According to DFT (r2SCAN), RbScO$_{2}$ (P6$_{3}$/mmc) has a unit-cell volume (Z = 2) of 117.0 Å³.